Simulation summary

Task: estimate the PBEsol result for KTlSeS (space group Ima2, #46) (+2.25% [010] uniaxial strain, lateral dimensions fixed) (remark: doubtful).
Answer: average ε_∞ 6.802 and mean long-wavelength refractive index 2.608

Task: estimate the r2SCAN result for scandium iron aluminum germanide (Sc3FeAl3Ge2) (space group P-62m, #189) (remark: The state that began with all its spins parallel has lost its moments, and lies 52 meV per spin above this order in r2SCAN, which is far less than parallel spins do in the model. So its spins don't follow the model, and none of these values can be relied on).
Answer: magnetic transition temperature (MFA) 485 K, Curie–Weiss temperature -570 K, magnon band width 152 meV and maximum magnon propagation speed 91 km s⁻¹

Task: estimate the r2SCAN result for intermetallic MgTi2Pd8 (space group C2/m, #12).
Answer: ε′(633 nm) 0.77 and imaginary part of the dielectric constant at a wavelength of 633 nm 28

Q: What does r2SCAN give for strontium plutonium hafnium nitride (Sr2PuHfN4) (space group P2/m, #10)?
A: The n(N 2p) per atom summed over filled states is 4.3 and the nitrogen 2p band centre (filled states only, Fermi level at zero) is -2.78 eV.

Task: estimate the r2SCAN+rVV10 result for the Zn (0001)/TiO2-terminated BaTiO3 (001) (cubic perovskite type) interface (remark: this method failed a lab check: a work of adhesion's change between two substrates).
Answer: work of separation (WoS) 0.740 J m⁻² and min(W_sep, 2γ_metal) 0.741 J m⁻²

Task: estimate the r2SCAN result for intermetallic PdPtAuZn (space group P4mm, #99) (remark: metallic, and in good metals electrons carry most of the heat).
Answer: ratio of bulk modulus to shear modulus 4.00, longitudinal sound velocity v_L 3.95 km s⁻¹, shear wave velocity 1.71 km s⁻¹, mean sound velocity v_m 1.93 km s⁻¹, Debye temperature 233 K and κ_min 0.67 W/m-K

Task: estimate the r2SCAN+U result for Fe2(SeO3)3 (ferric selenite) (space group P63/m, #176).
Answer: single-axis rms displacement u_rms (Fe, 0 K) 0.044 angstrom, single-axis rms displacement u_rms (Se, 0 K) 0.040 angstrom and single-axis rms displacement u_rms (O, 0 K) 0.064 angstrom

Task: estimate the r2SCAN result for BaSrSeF2 (space group P4mm, #99).
Answer: band gap E_g neglecting spin-orbit coupling (r2SCAN) 2.91 eV